DFT results

We ran DFT (r2SCAN) on SrLaAu2Ge2 (No. 44) and found that its elastic modulus c44 is 32.3 GPa, its elastic modulus c55 is 41.8 GPa and its elastic modulus c66 is 32.1 GPa.
When rocksalt thulium bismuthide is calculated with r2SCAN+rVV10, the elastic modulus c11 is 155 GPa, the elastic modulus c12 is 17.8 GPa and the elastic modulus c44 is 28.2 GPa.
When Ti2Bi (I4/mmm) is calculated with DFT (r2SCAN), the elastic modulus c11 is 113 GPa, the elastic modulus c12 is 46.0 GPa, the elastic modulus c13 is 55.2 GPa, the elastic modulus c33 is 144 GPa, the elastic modulus c44 is 25.5 GPa and the elastic modulus c66 is 56.0 GPa.
We ran DFT (r2SCAN) on SrAg5Al2 (No. 71) and found that its elastic modulus c11 is 77.5 GPa, its elastic modulus c12 is 59.7 GPa, its elastic modulus c13 is 47.5 GPa, its elastic modulus c22 is 113 GPa, its elastic modulus c23 is 58.9 GPa and its elastic modulus c33 is 92.3 GPa.
We ran r2SCAN+rVV10 on C6H5O7PSSn2 (P-1) and found that its elastic modulus c24 is -4.1 GPa, its elastic modulus c25 is -7.4 GPa, its elastic modulus c26 is -5.0 GPa, its elastic modulus c34 is -21.2 GPa, its elastic modulus c35 is -28.2 GPa and its elastic modulus c36 is 3.5 GPa.
When Mg5Ta3N8 (No. 166) is calculated with DFT (r2SCAN), the elastic modulus c11 is 472 GPa, the elastic modulus c12 is 113 GPa, the elastic modulus c13 is 80.5 GPa, the elastic modulus c33 is 426 GPa, the elastic modulus c44 is 129 GPa and the elastic modulus c14 is 22.6 GPa.
When ordered Mg0.5Hg0.5S (No. 26) is calculated with DFT (r2SCAN), the elastic modulus c11 is 84.0 GPa, the elastic modulus c12 is 48.9 GPa, the elastic modulus c13 is 43.0 GPa, the elastic modulus c22 is 79.8 GPa, the elastic modulus c23 is 41.9 GPa and the elastic modulus c33 is 95.7 GPa.
When Sc6GeS4 (No. 63) is calculated with DFT (r2SCAN), the elastic modulus c11 is 165 GPa, the elastic modulus c12 is 74.6 GPa, the elastic modulus c13 is 59.9 GPa, the elastic modulus c22 is 148 GPa, the elastic modulus c23 is 66.4 GPa and the elastic modulus c33 is 160 GPa.